Simulation summary

crystal; space group; theory; result
triclinic Ag3V2F14; P-1; r2SCAN+U; "volume of the conventional unit cell 285.9 Å³; number of atoms in the cell 19"
In3GaAs4; Pmm2; RPBE; "volume of the conventional unit cell 231.1 Å³; number of formula units Z 1"
cubic Cu7Zn; Fm-3m; r2SCAN; "volume of the conventional unit cell 373.4 Å³; number of atoms in the cell 32; volume per atom 11.67 Å³"
tetragonal Ca3SnTe4; P4/mmm; r2SCAN+rVV10; "volume of the conventional unit cell 256.3 Å³; number of formula units Z 1"
Au2ZnSiS3Te; Cm; PBEsol; "volume of the conventional unit cell 352.6 Å³; number of formula units Z 2"
chalcopyrite zinc tin diarsenide; -; LDA; "volume of the conventional unit cell 388.6 Å³; number of atoms in the cell 16; volume per atom 24.29 Å³"
rhombohedral In6AlP6Sb; R3m; PBEsol0; "volume of the conventional unit cell (hexagonal axes, Z = 3) 1064 Å³; volume per atom 25.33 Å³"
rhombohedral sodium yttrium sulfide; R-3m; RPBE; "volume of the conventional unit cell (hexagonal axes) 286.2 Å³; number of formula units Z 3"
tetragonal CuIn3Sb2Te2; P-4m2; r2SCAN; "volume of the conventional unit cell (8 atoms) 262.2 Å³; volume per atom 32.78 Å³"
Au3In2Sn2; C2/m; r2SCAN; volume of the conventional unit cell (Z = 2) 334.5 Å³
ZrRhSb; F-43m; GAM; volume of the conventional unit cell (12 atoms) 253.3 Å³
trigonal Si5C3; P3m1; Tersoff (force field); "volume of the conventional unit cell 97.06 Å³; number of formula units Z 1"